ordered ScIn0.75Al0.25 (space group #123), (100)-oriented surface, top layer half a plane of Sc, then In3Al
functional: r2SCAN
E_vac − E_F: 3.49 eV

SrZrP2 (space group R-3m), (0001) surface, ending in half a plane of Sr over P
functional: r2SCAN
E_vac − E_F: 1.72 eV

SrAg3Sb2 (space group #164), (0001)-oriented surface
functional: r2SCAN
E_vac − E_F: 4.65 eV

CoRhAs (space group #62), (112)-oriented surface
functional: r2SCAN
E_vac − E_F: 4.68 eV

BaCu2Si (space group Pmmn), (100) surface, 8.3 Å film
functional: PBEsol
E_vac − E_F: 3.08 eV

Li3Cu8 (space group #2), (11-1)-oriented surface
functional: r2SCAN
E_vac − E_F: 3.41 eV

Cu2Al (space group Cmcm), (001) surface
functional: r2SCAN
E_vac − E_F: 4.79 eV

Lu2Sc3O7 (space group #12), (31-1)-oriented surface
functional: r2SCAN
E_vac − E_F: 2.33 eV